First-principles data

HSE06 run on La11BiGa20O48 (F222) finished: volume of the conventional unit cell (Z = 4) = 4042 Å³
vdW-DF-cx run on Ag2BiScSe4 (Amm2) finished: unit cell volume (Z = 2) = 429.3 Å³